Simulation summary

| compound | functional | remark | harmonic heat capacity (500 K) [J/(g K)] | harmonic heat capacity (600 K) [J/(g K)] |
|---|---|---|---|---|
| non-crystalline Ta2O5-Lu2O3-Al2O3 (molar ratio 54:35:11) | r²SCAN+rVV10 | a learned potential made the glass | 0.344 | 0.357 |